First-principles data

| compound | symmetry | functional | result |
|---|---|---|---|
| Sr2Pd6Sb | C2/m | r2SCAN | average Sr Bader charge 1.38 e; average Pd Bader charge -0.50 e; average Sb Bader charge 0.22 e |
| Ba3Rh2IrO9 | R-3m | r2SCAN | average Ba Bader charge 1.63 e; average Rh Bader charge 1.51 e; average Ir Bader charge 1.72 e; average O Bader charge -1.07 e |
| Ca5Au2 | C2/c | r2SCAN | average Ca Bader charge 1.18 e; average Au Bader charge -2.96 e |
| Mn4Pd4Pt5 | I4/m | r2SCAN | average Mn Bader charge 1.00 e; average Pd Bader charge -0.27 e; average Pt Bader charge -0.58 e |
| YScSe3 | Cmcm | r2SCAN | average Y Bader charge 1.97 e; average Sc Bader charge 1.81 e; average Se Bader charge -1.26 e |
| Fe3BO6 | Pnma | r²SCAN+U | average Fe Bader charge 1.93 e; average B Bader charge 2.42 e; average O Bader charge -1.37 e |
| ThSbSe | P4/nmm | r²SCAN+rVV10 | average Th Bader charge 1.93 e; average Sb Bader charge -0.63 e; average Se Bader charge -1.29 e |
| HfAuSi | Cmcm | r2SCAN | average Hf Bader charge 1.59 e; average Au Bader charge -0.73 e; average Si Bader charge -0.86 e |
| NaLa2AlS5 | Cmc21 | r2SCAN | average Na Bader charge 0.85 e; average La Bader charge 1.94 e; average Al Bader charge 2.33 e; average S Bader charge -1.41 e |
| Sr2AuAs | Amm2 | r²SCAN+rVV10 | average Sr Bader charge 1.39 e; average Au Bader charge -1.20 e; average As Bader charge -1.58 e |
| Cs2K3NpS6 | C2/m | r²SCAN+rVV10 | average Cs Bader charge 0.78 e; average K Bader charge 0.82 e; average Np Bader charge 2.02 e; average S Bader charge -1.01 e |
| YMgCo2Ni2 | Imm2 | r2SCAN | average Y Bader charge 1.52 e; average Mg Bader charge 1.54 e; average Co Bader charge -0.64 e; average Ni Bader charge -0.88 e |
| Cs2SnAs2Te6 | P-3 | r²SCAN+rVV10 | average Cs Bader charge 0.77 e; average Sn Bader charge 0.92 e; average As Bader charge 0.04 e; average Te Bader charge -0.42 e |
| CrOSe | C2/m | r2SCAN | average Cr Bader charge 1.62 e; average O Bader charge -1.25 e; average Se Bader charge -0.37 e |
| Ce2Pt4BeSi3 | P-4m2 | r2SCAN | average Ce Bader charge 1.63 e; average Pt Bader charge -1.80 e; average Be Bader charge 1.44 e; average Si Bader charge 0.83 e |
| Na3MnIn3S8 | R-3m | r2SCAN | average Na Bader charge 0.86 e; average Mn Bader charge 1.39 e; average In Bader charge 1.46 e; average S Bader charge -1.05 e |